Simulation summary

| Crystal | Space group | Method | Result |
|---|---|---|---|
| monoclinic Ag₂In₂SeS₃ | No. 5 | r2SCAN+rVV10 | cell volume 399.8 Å³; number of atoms in the cell 16; volume per atom 24.99 Å³ |
| ScMg3Cu8 | R3m | r2SCAN | volume of the unit cell (hexagonal axes, 36 atoms) 510.8 Å³ |
| rhombohedral RuCoNi₂Si₈ | No. 166 | PBE | unit cell volume (hexagonal axes, Z = 3) 491.2 Å³ |
| La2S3 | R-3c | r2SCAN | conventional cell volume (hexagonal axes, 30 atoms) 891.5 Å³; volume per atom 29.72 Å³ |
| monoclinic Fe₃TiO₆ | No. 12 | r2SCAN+U | volume of the unit cell 218.8 Å³; number of atoms in the cell 20 |
| tetragonal Ti₂CN | No. 123 | PBE | cell volume V (4 atoms) 39.34 Å³; volume per atom 9.836 Å³ |
| MgZnGa | P-6m2 | r2SCAN | unit cell volume 52.23 Å³; number of formula units Z 1; volume per atom 17.41 Å³ |
| tetragonal Sc₅IrGa₂ | No. 139 | r2SCAN+SOC | conventional cell volume 305.0 Å³; number of formula units Z 2 |
| rhombohedral Ba₃SiS₄O | No. 160 | HSE06 | cell volume (hexagonal axes, 27 atoms) 757.2 Å³ |
| Cs7AsTe2 | P21/m | r2SCAN+rVV10 | volume of the unit cell (20 atoms) 1020 Å³ |
| α-quartz SiO2 | P3221 | LDA | unit cell volume 109.8 Å³; number of formula units Z 3 |
| TiPt2Se4Te2 | P-3m1 | r2SCAN+D3(BJ) | conventional cell volume 206.5 Å³; number of atoms in the cell 9 |
| Bi4Ge3O12 | I-43d | PBE+D3 | volume of the conventional unit cell 1176 Å³; number of atoms in the cell 76; volume per atom 15.48 Å³ |
| RbAlTiO4 | Imm2 | r2SCAN | cell volume 489.7 Å³; number of atoms in the cell 28 |
| trigonal Na₂Mo₃F₂₀ | No. 147 | r2SCAN+U+rVV10 | unit cell volume (Z = 1) 359.2 Å³; volume per atom 14.37 Å³ |
| MoSi2-type AlAu2 | I4/mmm | HSE06 | cell volume 98.46 Å³; number of atoms in the cell 6 |